Calculations on C30H22Cl2N2O4Pt [P-1] with r2SCAN+rVV10 yield a shortest N–H bond length of 1.02 Å, a shortest H–C bond length of 1.08 Å, a shortest C–O bond length of 1.24 Å, a C–C nearest-neighbor distance of 1.37 Å, a shortest N–Pt bond length of 2.07 Å and a shortest Pt–Cl bond length of 2.30 Å.
With r2SCAN+rVV10, we obtain for PbYCuTe3 [Cmcm, No. 63] a shortest Cu–Te bond length of 2.63 Å, a shortest Y–Te bond length of 3.04 Å and a shortest Pb–Te bond length of 3.27 Å.
With DFT-r2SCAN, we obtain for Cs2BaTa2O7 [I4/mmm] a shortest Ta–O bond length of 1.84 Å, a shortest Ba–O bond length of 2.84 Å and a shortest Cs–O bond length of 2.94 Å.
Calculations on Y4ScAu5 [P4/mmm] with DFT-r2SCAN yield a shortest Sc–Au bond length of 2.95 Å and a shortest Y–Au bond length of 3.09 Å.
With DFT-r2SCAN, we obtain for K2LiTiP2 [Ibam, No. 72] a shortest Ti–P bond length of 2.47 Å, a shortest Li–P bond length of 2.66 Å and a shortest K–Li bond length of 3.32 Å.
Calculations on Co5Ge3 [C2/c] with DFT-r2SCAN yield a shortest Co–Ge bond length of 2.35 Å and a Co–Co nearest-neighbor distance of 2.41 Å.
With DFT-r2SCAN, we obtain for zeta-V2O5 a shortest V–O bond length of 1.55 Å.
Calculations on C2H5FeN2O3S [C2/c, No. 15] with r2SCAN+rVV10 yield a shortest O–H bond length of 0.98 Å, a shortest C–H bond length of 1.09 Å, a shortest O–N bond length of 1.16 Å, a shortest Fe–N bond length of 1.64 Å and a shortest C–S bond length of 1.82 Å.
With DFT-r2SCAN, we obtain for SrCuZn11 [C2/m, No. 12] a shortest Cu–Zn bond length of 2.51 Å, a Zn–Zn nearest-neighbor distance of 2.51 Å and a shortest Sr–Zn bond length of 3.20 Å.
Calculations on BaGdCl5 [C2/c, No. 15] with r2SCAN+rVV10 yield a shortest Gd–Cl bond length of 2.73 Å and a shortest Ba–Cl bond length of 3.17 Å.
Calculations on Ti4Ni4Ge7 [I4/mmm, No. 139] with DFT-r2SCAN yield a shortest Ni–Ge bond length of 2.39 Å, a Ge–Ge nearest-neighbor distance of 2.47 Å and a shortest Ti–Ge bond length of 2.56 Å.
Calculations on Sr2Bi3V3O14 [P-1, No. 2] with DFT-r2SCAN yield a shortest V–O bond length of 1.66 Å, a shortest Bi–O bond length of 2.13 Å and a shortest Sr–O bond length of 2.50 Å.
Calculations on Tl2UOs3O12 [R-3m, No. 166] with DFT-r2SCAN yield a shortest Os–O bond length of 1.88 Å, a shortest U–O bond length of 2.09 Å and a shortest Tl–O bond length of 2.83 Å.
Calculations on RaH2 [P63/mmc] with DFT-r2SCAN yield a shortest Ra–H bond length of 2.66 Å.
Calculations on La2Ni3Ga2 [Cmcm] with DFT-r2SCAN yield a Ni–Ni nearest-neighbor distance of 2.34 Å, a shortest Ni–Ga bond length of 2.52 Å and a shortest La–Ni bond length of 2.88 Å.
With DFT-r2SCAN, we obtain for Sc4Pt5In [P4/mmm] a shortest Sc–Pt bond length of 2.78 Å and a shortest Pt–In bond length of 2.89 Å.